Simulation summary

PBEsol + spin-orbit coupling run on Heusler Rh2CuSn (#225) finished: relative increase in electrical resistivity with temperature at 300 K = 0.36 % per K, ρ(77 K) = 0.88 μΩ-cm, resistivity of a 8 nm nanowire along the most favorable of the three axes at 300 K = 27 μΩ-cm, electronic mean free path λ at T = 300 K weighted by contribution to the current = 32 nm, Drude relaxation time at 300 K = 39 fs, electronic thermal conductivity from the Wiedemann–Franz law at 300 K = 140 W/mK
DFT (r2SCAN) run on Sc4As3Se (Cmmm) finished: relative increase in electrical resistivity with temperature at 300 K = 0.39 % per K, ρ(77 K) = 1.7 μΩ-cm, resistivity of a 8 nm nanowire along the most favorable of the three axes at 300 K = 32 μΩ-cm, electronic mean free path λ at T = 300 K weighted by contribution to the current = 14 nm, Drude relaxation time at 300 K = 20 fs, electronic thermal conductivity from the Wiedemann–Franz law at 300 K = 44 W/mK
DFT (r2SCAN) run on Hf3 In3 Rh2 (#189) finished: relative increase in electrical resistivity with temperature at 300 K = 0.35 % per K, ρ(77 K) = 5.3 μΩ-cm, resistivity of a 8 nm nanowire along the most favorable of the three axes at 300 K = 20 μΩ-cm, electronic mean free path λ at T = 300 K weighted by contribution to the current = 7.6 nm, Drude relaxation time at 300 K = 13 fs, electronic thermal conductivity from the Wiedemann–Franz law at 300 K = 26 W/mK